Simulation summary

* a-Ge27Sb37Te36: r²SCAN+rVV10 (remark: a learned potential made the glass; its conductivities tend to be high) Cahill-Watson-Pohl minimum thermal conductivity at room temperature 0.29 W m⁻¹ K⁻¹, high-temperature minimum thermal conductivity (Cahill model) 0.30 W m⁻¹ K⁻¹, longitudinal speed of sound 2.57 km s⁻¹, shear wave speed 1.41 km s⁻¹